Computed values

rhombohedral Fr2Cu3ZrF12 in R-3m
functional: r²SCAN
electron mass m* in the basal (ab) plane: 2.4 m0

monoclinic Fe2TcBr8 in C2/m
functional: r²SCAN+U+rVV10
electron effective mass along a direction 6° from [001]: 6.8 m0
electron effective mass along the b axis: 13 m0

FrMgP in P4/nmm
functional: r²SCAN+rVV10
electron mass m* in the basal (ab) plane: 0.27 m0
effective electron mass in the c direction: 0.52 m0

triclinic C15H14BrNO2 in P-1
functional: r²SCAN+rVV10
me* (14° from [100]): 1.1 m0
electron effective mass at 18° from the normal to the ab plane: 2.0 m0
electron effective mass perpendicular to the ac plane: 15 m0